With r2SCAN, we obtain for PdSi64 in P-43m a bandgap pressure coefficient α$_{P}$ of -13.7 meV/GPa, a theoretical band-gap deformation potential dE_g/d ln V of 1.33 eV and a hydrostatic bulk modulus of 97.4 GPa.

Experimentally, HfO2 (Pnma) has a bulk modulus of 340 GPa (PbCl2 type). With r2SCAN, we obtain for cotunnite HfO2 in Pnma a bandgap pressure coefficient α$_{P}$ of -6.1 meV/GPa, a theoretical band-gap deformation potential dE_g/d ln V of 1.50 eV, a theoretical slope of the minimum direct gap vs. ln(V/V$_{0}$) of 1.50 eV and a hydrostatic bulk modulus of 248 GPa.

Calculations on Ca2NbWO6 in P21/c with r2SCAN+U yield a bandgap pressure coefficient α$_{P}$ of -10.4 meV/GPa, a theoretical band-gap deformation potential dE_g/d ln V of 1.83 eV, a theoretical slope of the minimum direct gap vs. ln(V/V$_{0}$) of 1.23 eV, a d ln M/d ln V of 0.24 and a hydrostatic bulk modulus of 176 GPa.

With r2SCAN+U, we obtain for monoclinic Cr$_{4}$FeMgO$_{8}$ in Cm a bandgap pressure coefficient α$_{P}$ of -1.3 meV/GPa, a theoretical band-gap deformation potential dE_g/d ln V of 0.24 eV, a theoretical slope of the minimum direct gap vs. ln(V/V$_{0}$) of 0.22 eV, a d ln M/d ln V of 0.20 and a hydrostatic bulk modulus of 190 GPa.

With r2SCAN+U+rVV10, we obtain for K2Fe2Cl7 in C2/m a bandgap pressure coefficient α$_{P}$ of 64.1 meV/GPa, a theoretical band-gap deformation potential dE_g/d ln V of -0.50 eV, a theoretical slope of the minimum direct gap vs. ln(V/V$_{0}$) of -0.55 eV, a d ln M/d ln V of 0.00 and a hydrostatic bulk modulus of 7.7 GPa.

Calculations on monoclinic O$_{6}$Sr$_{2}$VY in C2/m with r2SCAN yield a bandgap pressure coefficient α$_{P}$ of 15.1 meV/GPa, a theoretical band-gap deformation potential dE_g/d ln V of -2.31 eV, a theoretical slope of the minimum direct gap vs. ln(V/V$_{0}$) of -2.31 eV and a hydrostatic bulk modulus of 153 GPa.

Calculations on gamma-zinc orthophosphate with r2SCAN yield a bandgap pressure coefficient α$_{P}$ of 21.6 meV/GPa, a theoretical band-gap deformation potential dE_g/d ln V of -1.59 eV, a theoretical slope of the minimum direct gap vs. ln(V/V$_{0}$) of -2.57 eV and a hydrostatic bulk modulus of 73.8 GPa.

Calculations on C12H16NiO2S8 in P-1 with r2SCAN+rVV10 yield a bandgap pressure coefficient α$_{P}$ of -65.5 meV/GPa, a theoretical band-gap deformation potential dE_g/d ln V of 0.76 eV, a theoretical slope of the minimum direct gap vs. ln(V/V$_{0}$) of 0.76 eV and a hydrostatic bulk modulus of 11.6 GPa.

Calculations on monoclinic potassium amide in P2$_{1}$/m with r2SCAN+rVV10 yield a bandgap pressure coefficient α$_{P}$ of 137 meV/GPa, a theoretical band-gap deformation potential dE_g/d ln V of -2.84 eV, a theoretical slope of the minimum direct gap vs. ln(V/V$_{0}$) of -3.16 eV and a hydrostatic bulk modulus of 20.7 GPa.

With r2SCAN, we obtain for monoclinic GdLu$_{3}$S$_{6}$ in P2$_{1}$/m a bandgap pressure coefficient α$_{P}$ of -39.1 meV/GPa, a theoretical band-gap deformation potential dE_g/d ln V of 3.11 eV, a theoretical slope of the minimum direct gap vs. ln(V/V$_{0}$) of 3.09 eV, a d ln M/d ln V of 0.01 and a hydrostatic bulk modulus of 79.4 GPa.

With r2SCAN+rVV10, we obtain for C3H6Cl4CuN2O in P21/c a bandgap pressure coefficient α$_{P}$ of -88.2 meV/GPa, a theoretical band-gap deformation potential dE_g/d ln V of 1.56 eV, a theoretical slope of the minimum direct gap vs. ln(V/V$_{0}$) of 1.59 eV, a d ln M/d ln V of 0.06 and a hydrostatic bulk modulus of 17.6 GPa.

With r2SCAN+rVV10, we obtain for orthorhombic BaCuLaS$_{2}$Se in Cmcm a bandgap pressure coefficient α$_{P}$ of 0.5 meV/GPa, a theoretical band-gap deformation potential dE_g/d ln V of -0.02 eV, a theoretical slope of the minimum direct gap vs. ln(V/V$_{0}$) of -0.62 eV and a hydrostatic bulk modulus of 46.7 GPa.

With r2SCAN, we obtain for cubic perovskite neodymium aluminate (remark: 4f levels left out) a bandgap pressure coefficient α$_{P}$ of 6.3 meV/GPa, a theoretical band-gap deformation potential dE_g/d ln V of -1.38 eV, a theoretical slope of the minimum direct gap vs. ln(V/V$_{0}$) of -0.93 eV and a hydrostatic bulk modulus of 219 GPa.

With r2SCAN+rVV10, we obtain for tetragonal Br$_{5}$Cs$_{2}$IZr in I4mm a bandgap pressure coefficient α$_{P}$ of -102 meV/GPa, a theoretical band-gap deformation potential dE_g/d ln V of 1.49 eV, a theoretical slope of the minimum direct gap vs. ln(V/V$_{0}$) of 1.62 eV and a hydrostatic bulk modulus of 14.5 GPa.

With r2SCAN+rVV10, we obtain for monoclinic C$_{6}$H$_{8}$CoO$_{4}$ in C2/c a bandgap pressure coefficient α$_{P}$ of -61.0 meV/GPa, a theoretical band-gap deformation potential dE_g/d ln V of 2.00 eV, a theoretical slope of the minimum direct gap vs. ln(V/V$_{0}$) of 2.00 eV, a d ln M/d ln V of -0.01 and a hydrostatic bulk modulus of 32.9 GPa.

With r2SCAN, we obtain for cubic ordered Ge$_{0.125}$Si$_{0.875}$ in P$\bar{4}$3m a bandgap pressure coefficient α$_{P}$ of -20.3 meV/GPa, a theoretical band-gap deformation potential dE_g/d ln V of 1.90 eV, a theoretical slope of the minimum direct gap vs. ln(V/V$_{0}$) of 1.90 eV and a hydrostatic bulk modulus of 94.0 GPa.